HfNb2TaC4 in P2/m by DFT (LDA) => unit cell volume (Z = 1) 88.21 Å³, volume per atom 11.03 Å³
Na3FeS3 in P21/c by DFT-r2SCAN => unit cell volume 610.7 Å³, number of atoms in the cell 28
CuPO$_3$ in No. 155 by DFT-PBE => unit cell volume (hexagonal axes) 1684 Å³, number of formula units Z 9
AuPd$_6$Cr$_2$ in No. 69 by DFT-r2SCAN => unit cell volume (36 atoms) 541.1 Å³
CrMnTe$_2$I in No. 62 by DFT-r2SCAN => unit cell volume 570.6 Å³, number of atoms in the cell 20
Bi$_4$AuMn in No. 14 by DFT-r2SCAN => unit cell volume (12 atoms) 333.8 Å³
ZnAgNiY in No. 160 by DFT-r2SCAN => unit cell volume (hexagonal axes, 12 atoms) 219.7 Å³
ordered Mg$_{0.5}$Zn$_{0.5}$Ir$_2$O$_4$ in No. 216 by DFT-PBEsol (remark: doubtful) => unit cell volume (56 atoms) 642.2 Å³